DFT results

Compound, Symmetry, Case, Theory, Remark, Result
Al₆Ni₅Co, "Cmmm, no. 65", -, r2SCAN, -, shear modulus 92.5 GPa; Young's modulus 236 GPa; Poisson ratio 0.27; density 6.06 g/cm³; hydrostatic bulk modulus 174 GPa; universal anisotropy index 1.3
SnZn₂SiAs₄, "I4̄2m, no. 121", -, r2SCAN, -, bulk over shear modulus 1.68; longitudinal sound speed 4.92 km/s; transverse sound speed 2.84 km/s; mean sound speed 3.15 km/s; Debye temperature 329 K; minimum lattice thermal conductivity 0.72 W/(m K)
C₅H₅BO₄, "P2₁/c, no. 14", (001) in-plane biaxial strain of -2.4%, GW (G₀W₀@r²SCAN), -, calculated smallest direct gap 5.270 eV
C₁₄H₁₄B₂CuN₂O₈S₄, "P1̄, no. 2", -, r²SCAN+rVV10, -, site moments (Cu) 0.42 μB
BeHgTe₂, "I4̄2d, no. 122", Hg interstitial (Hgᵢ), r²SCAN+rVV10 with HSE06 band edges, further charges may be stable, zero phonon line (hole capture at charge 0) 0.96 eV; relaxation energy (hole capture at charge 0) 0.20 eV; mean phonon energy (hole capture at charge 0) 26 meV; lower bound on the Huang Rhys factor (hole capture at charge 0) 7.8; classical barrier to nonradiative capture (hole capture at charge 0) 0.72 eV; emission peak if radiative (hole capture at charge 0) 0.76 eV
Hf4SnC2Sb, P-6m2, 119Sn Mössbauer spectrum, r2SCAN, -, isomer shift against CaSnO3 or SnO2 (Sn) 2.01 mm/s; quadrupole splitting (Sn) 2.41 mm/s; field gradient Vzz (Sn) -29.1 ×10²¹ V/m²; field gradient's asymmetry (Sn) 0.00
Pb3SnCd2Te6, P-3m1, P-3m1 order with 0% unlike pairs, r2SCAN, -, volume 32 Å³/atom
SbSe glass (atomic ratio Sb:Se = 24:76), -, -, a learned potential, the network and its density may be an artifact of the potential, density 4.930 g/cm³; number density 33.269 atoms/nm³
Ni₄TiSc, "F4̄3m, no. 216", -, MACE-MPA-0 (machine-learned potential), -, lowest optical phonon at the zone centre (negative if imaginary) 86.31 cm⁻¹
La occupying the Ti site at the junction of C49 TiSi₂(021) with Si(110), -, 2D concentration of 1.19×10¹⁴ atoms per cm², HSE06, the contact is strongly strained; an idealized interface; the same calculation in r2SCAN failed its lab check, "energy relative to the main interface site (in place of Ti, in the third atomic layer of C49-TiSi2) 0.00 eV; energy relative to the main interface site (in place of Ti, in the interior of C49-TiSi2) 3.26 eV"
Cmcm Sr2Ta2O7(010) on P4mm BaTiO3(110), -, -, r²SCAN+rVV10, -, work of separation 1.07 J/m²; shortest distance across 2.37 Å; interface dipole -0.43 eV
VTaO₄, "I4₁md, no. 109", -, r2SCAN, -, shear modulus 108 GPa; Young's modulus 280 GPa